When MnCo2Zn (Fm-3m) is calculated with GGA-PBEsol, the cell volume V (Z = 4) is 175.7 Å³ and the volume per atom is 10.98 Å³.
We ran r2SCAN+rVV10 on Sc4SeS2 (Cmcm, no. 63) and found that its volume of the conventional unit cell (28 atoms) is 531.4 Å³.